At the r2SCAN+SOC level, Bi2O2S [I4/mmm] shows a valence spin splitting of 0.00 meV, a valence spin splitting coefficient α of 0.00 eV Å, a conduction spin splitting of 0.00 meV and a conduction spin splitting coefficient α of 0.00 eV Å.

At the r2SCAN+SOC level, SnSiO<sub>3</sub> [P2/c] shows a valence spin splitting of 0.00 meV, a valence spin splitting coefficient α of 0.00 eV Å, a conduction spin splitting of 0.00 meV and a conduction spin splitting coefficient α of 0.00 eV Å.

According to r2SCAN+SOC, Bi<sub>2</sub>CuNbO<sub>6</sub> [P2<sub>1</sub>/c] has a valence spin splitting of 0.00 meV, a valence spin splitting coefficient α of 0.00 eV Å, a conduction spin splitting of 0.00 meV and a conduction spin splitting coefficient α of 0.00 eV Å.

According to r2SCAN+SOC, SrMo<sub>2</sub>O<sub>4</sub>(AsO<sub>4</sub>)<sub>2</sub> [P2<sub>1</sub>/c] has a valence spin splitting of 0.00 meV, a valence spin splitting coefficient α of 0.00 eV Å, a conduction spin splitting of 0.00 meV and a conduction spin splitting coefficient α of 0.00 eV Å.